{"compound": "BiSAt", "space_group": "P2_1/m", "method": "r2SCAN+rVV10", "mean Bader basin volume (Bi) [Å³]": 24.5, "mean Bader basin volume (S) [Å³]": 33.2, "mean Bader basin volume (At) [Å³]": 49.3}
{"compound": "Ti5SnGa2O2", "space_group": "Amm2", "method": "vdW-DF-cx", "remark": "doubtful: it includes the strain energy of another functional's geometry", "formation energy [eV per atom]": -1.26}
{"compound": "In2GaF8", "space_group": "C2/m", "method": "r2SCAN meta-GGA", "states at the Fermi level per eV per atom of its element (In 5s)": 0.29, "states at the Fermi level per eV per atom of its element (In 5p)": 0.036, "states at the Fermi level per eV per atom of its element (Ga 4s)": 0.020, "states at the Fermi level per eV per atom of its element (Ga 4p)": 0.033, "states at the Fermi level per eV per atom of its element (F 2p)": 0.027}
{"compound": "SrNiP2O7", "space_group": "P2_1/c", "method": "r2SCAN+U and HSE06", "highest polar longitudinal frequency [cm-1]": 1206}
{"compound": "BaNiFeF7", "space_group": "Cc", "method": "r2SCAN+U", "energy above hull [meV/atom]": 12, "density [g/cm³]": 4.87}
{"compound": "KBiHg2F8", "space_group": "Pmmm", "method": "r2SCAN meta-GGA", "formation energy [eV per atom]": -2.17}
{"compound": "ZnGa2Se2S2", "space_group": "C2", "method": "r2SCAN meta-GGA", "remark": "signs depend on the cell's orientation", "Pockels coefficient (r52) [pm/V]": -0.17, "Pockels coefficient (r22) [pm/V]": -0.12}
{"compound": "YSc(BO3)2", "space_group": "R-3", "method": "r2SCAN meta-GGA", "mean Bader charge (Y) [e]": 2.34, "mean Bader charge (Sc) [e]": 2.19, "mean Bader charge (B) [e]": 2.42, "mean Bader charge (O) [e]": -1.56}
{"compound": "W7Mo", "space_group": "R-3m", "method": "r2SCAN meta-GGA", "mean energy of a set of vacancies [eV]": 3.47}
{"compound": "ZnTaNbO6", "space_group": "P2_12_12", "system": "at 300 K", "method": "r2SCAN meta-GGA", "lattice thermal conductivity [W/(m K)]": 3.6, "isotopically pure lattice thermal conductivity [W/(m K)]": 3.7, "lattice thermal conductivity in 100 nm grains [W/(m K)]": 2.8, "lattice thermal diffusivity [mm²/s]": 1.3, "isochoric heat capacity [MJ/(m³ K)]": 2.76, "heat capacity weighted anharmonic linewidth percent of frequency": 2.2}
{"compound": "BaZn(SeO3)2", "space_group": "P2_1/c", "method": "r2SCAN meta-GGA", "highest mode slope [cm-1/GPa]": 7.3, "highest mode Gruneisen parameter": 0.25, "bulk modulus [GPa]": 30}
{"compound": "C8H24Br2N4", "space_group": "P21/c", "method": "r2SCAN with spin–orbit coupling", "valence spin splitting [meV]": 0.00, "valence spin splitting coefficient α [eV Å]": 0.00, "conduction spin splitting [meV]": 0.00, "conduction spin splitting coefficient α [eV Å]": 0.00}
{"compound": "HfTi2Se", "system": "(110) slab, about 10 Å thick (on the ordered crystal's own axes), with Mo for the outermost Ti", "method": "HISS", "remark": "doubtful: this k-mesh is coarse for a metal", "work function [eV]": 3.37}
{"compound": "ScIn2CrS6", "space_group": "R3", "method": "r2SCAN meta-GGA", "net magnetic moment [μB per atom]": 0.00}
{"compound": "a-Te0.29As0.27S0.27Se0.17", "method": "r2SCAN meta-GGA", "remark": "a learned potential made the glass", "static dielectric constant": 15.319}
{"compound": "RhPdIn2", "space_group": "Fm-3m", "method": "r2SCAN meta-GGA", "shear modulus [GPa]": 33, "Young's modulus [GPa]": 92}
{"compound": "Ca3Mg2Zn9", "space_group": "Immm", "method": "r2SCAN meta-GGA", "interband ε2 (3 eV)": 9.8, "interband ε2 (5 eV)": 3.9}
{"compound": "KMgCuSe2", "space_group": "P2/c", "method": "DFT (PBEsol)", "lowest optical phonon at the zone centre (negative if imaginary) [cm⁻¹]": -49.20, "mean electronic relative permittivity": 5.028, "long-wavelength refractive index (mean over directions)": 2.242}
{"compound": "La2ZnMoO6", "space_group": "P-1", "method": "r2SCAN+U", "mean electron effective mass [electron masses]": 11.00}
{"compound": "MgSnP2", "space_group": "I-42d", "system": "conduction electrons", "method": "r2SCAN with spin–orbit coupling", "Seebeck coefficient at 300 K (doping 1e+18 per cm³) [μV/K]": -277, "Seebeck coefficient at 300 K (doping 1e+19 per cm³) [μV/K]": -122, "Seebeck coefficient at 300 K (doping 1e+20 per cm³) [μV/K]": -120, "Seebeck coefficient at 300 K (doping 1e+21 per cm³) [μV/K]": -67}
{"compound": "Na2TeO3", "space_group": "P21/c", "method": "r2SCAN shifted to the HSE06 gap", "refractive index at long wavelengths": 1.86, "electronic permittivity": 3.45, "refractive index at 589 nm": 1.91, "birefringence at long wavelengths": 0.134, "birefringence at 589 nm": 0.151, "Abbe number": 24}
{"compound": "GaGeSe", "space_group": "R-3m", "method": "r2SCAN+rVV10 and r2SCAN", "electron Frohlich coupling": 0.141, "electron polaron binding [meV]": 3.9, "electron polaron mass [m_e]": 0.10, "hole Frohlich coupling": 0.273, "hole polaron binding [meV]": 7.6, "hole polaron mass [m_e]": 0.21}
{"compound": "SrCaLa2In4", "space_group": "R-3m", "method": "r2SCAN meta-GGA", "quadrupole coupling size (Ca) [MHz]": 0.090, "highest NQR line (Ca) [MHz]": 0.019, "field gradient Vzz (La) [×10²¹ V/m²]": 0.35, "field gradient's asymmetry (La)": 0.00, "quadrupole coupling size (La) [MHz]": 1.72, "highest NQR line (La) [MHz]": 0.369}
{"compound": "YAu2(SO4)4", "space_group": "C2/m", "method": "r2SCAN meta-GGA", "elastic constant (C46) [GPa]": 5.9}
{"compound": "Ca3SnTe4", "space_group": "R-3m", "system": "temperature: 300", "method": "r2SCAN meta-GGA", "lattice thermal conductivity in its best direction at 300 K by the Boltzmann equation in r2SCAN [W/(m K)]": 2.11, "mean lattice thermal conductivity with one isotope of each element at 300 K by the Boltzmann equation in r2SCAN [W/(m K)]": 2.09, "share of the heat-carrying phonons' scattering that is by four-phonon collisions at 300 K by the Boltzmann equation in r2SCAN [%]": 22.2, "free path beyond which half of the heat is carried at 300 K by the Boltzmann equation in r2SCAN [nm]": 14.4, "lattice thermal conductivity along a at 300 K by the Boltzmann equation in r2SCAN [W/(m K)]": 2.11, "lattice thermal conductivity along b at 300 K by the Boltzmann equation in r2SCAN [W/(m K)]": 2.11}
{"compound": "CsHgSbSe3", "space_group": "Cmc2_1", "system": "(1 1 0) slab", "method": "r2SCAN meta-GGA", "surface energy [J/m²]": 0.16}
{"compound": "TiTaC2", "space_group": "P4/mmm", "method": "PBEsol with spin–orbit coupling", "resistivity rise at 300 K [% per K]": 0.47, "resistivity at 77 K [μΩ cm]": 1.1, "resistivity of 8nm wire along best of three axes at 300 K [μΩ cm]": 18, "current weighted mean free path at 300 K [nm]": 7.1, "Drude lifetime at 300 K [fs]": 9.2, "electronic thermal conductivity by Wiedemann Franz at 300 K [W/(m K)]": 53}
{"compound": "RuC4O4F6", "space_group": "P-1", "method": "r2SCAN+rVV10 shifted to the HSE06 gap", "refractive index at 589 nm (at 45° from c)": 1.62, "refractive index at 589 nm (at 45° from b)": 1.63, "refractive index at 589 nm (at 22° from a)": 2.14}
{"compound": "Mn3Si", "space_group": "P63/mmc", "system": "on the lattice of Mn3Ge", "method": "HSE06 hybrid DFT", "theoretical band gap [eV]": 0.00, "measured": "unstrained Mn3Si (Fm-3m): band gap 0 eV (metallic, no gap)"}
{"compound": "amorphous germanium-oxygen (33.3 at.% Ge and 66.7 at.% O)", "system": "Cu at an interstitial site", "method": "HSE06 hybrid DFT", "remark": "this method missed its lab check; a learned potential made the glass; often inside a band", "standard deviation over sites of the vertical level above valence band (charge +1 to +2) [eV]": 0.61}
{"compound": "Ba3Si2B6O16", "space_group": "P-1", "system": "neutral Ba vacancy, site 1a at 0 0 0, Ba-rich", "method": "r2SCAN meta-GGA", "unrelaxed formation energy [eV]": 11.39, "change of net moment [μB]": 2}
{"compound": "Hf2WGa2", "space_group": "P4/mbm", "method": "r2SCAN meta-GGA", "bulk modulus [GPa]": 166}